When electron transport in Li3BN2 [#136] is calculated with HSE06 with spin–orbit coupling, the absolute Seebeck coefficient S(T = 900 K) at doping level N = 1e+18 cm⁻³ is -690 μV/K, the absolute Seebeck coefficient S(T = 900 K) at doping level N = 1e+19 cm⁻³ is -492 μV/K, the absolute Seebeck coefficient S(T = 900 K) at doping level N = 1e+20 cm⁻³ is -296 μV/K and the absolute Seebeck coefficient S(T = 900 K) at doping level N = 1e+21 cm⁻³ is -124 μV/K.
When C6H9ClINO [P21/c] is calculated with r²SCAN+rVV10, the E_above_hull is 158 meV per atom, the E_coh per atom is 4.38 eV/atom, the crystallographic density Dx is 2.12 g/cc and the ΔHf (incl. SOC) is -0.289 eV/atom.